Calculated properties

tetragonal SbScSr [P4/nmm] by r2SCAN+rVV10 -> largest atom-resolved magnetic moment 0.80 Bohr magnetons, μ_0M_s 0.22 T, unsigned degree of spin polarisation at E$_{F}$ 23 %, FM stabilisation energy against the most favourable competing order 8.2 meV per magnetic atom
rhombohedral Cu$_{8}$Li$_{15}$Si$_{8}$ [R$\bar{3}$m] by r2SCAN -> magnetic moment per atom 0.00 μB per atom
tetragonal Co$_{2}$Ge$_{2}$Sm [I4/mmm] by r2SCAN -> E$_{form}$ -0.56 eV per atom
cubic NbPdSn [F$\bar{4}$3m], wavelength: 633, thickness: 10 by PBEsol, from the optical spectrum -> plasma frequency of the conduction electrons 3.33 eV
tetragonal Cu$_{12}$La$_{7}$O$_{36}$Sr$_{5}$ [P$\bar{4}$2m] by r2SCAN -> cell volume per atom 11.3 Å^3/atom
orthorhombic ClRhTe [Pmmn] by r2SCAN+rVV10 -> exfoliation energy (E$_{exf}$) 20.9 meV Å⁻²
monoclinic HLuOS [C2/m] by r2SCAN+rVV10 -> cell volume per atom 14.5 Å^3/atom
hexagonal CuNaS [P6$_{3}$/mmc] by r2SCAN (remark: the crystal is unstable) -> energy to release solid elemental sulfur 0.96 eV per S atom
cubic InIr$_{2}$Lu [Fm$\bar{3}$m] by r2SCAN -> magnetic moment per atom 0.00 μB per atom
orthorhombic MoTe$_{2}$ (molybdenum ditelluride) [Pmn2$_{1}$] by r2SCAN+rVV10 -> D$_{calc}$ 7.46 g/cm³, ΔE vs. competing phases 15 meV/atom, E$_{coh}$ per atom 3.96 eV per atom, density of states at the Fermi level 0.22 per eV per atom; vs measured: MoTe2 (P63/mmc): cohesive energy = 4.05 eV per atom (heats of formation); MoTe2 (hexagonal, P63/mmc): density = 7.7 g/cm³ (298 K)
monoclinic B$_{3}$Co$_{2}$W [P2$_{1}$/m] by r2SCAN (remark: the magnetic order is undecided) -> magnetic moment per atom 0.00 μB per atom
W [Im-3m], (110) surface, 17.9 Å film by RPBE (remark: doubtful: it includes the strain energy of another functional's geometry) -> γ$_{surf}$ 3.04 J/m^2; vs measured: W (Im-3m): mean surface energy = 2.8 J/m² (crystal-vapor)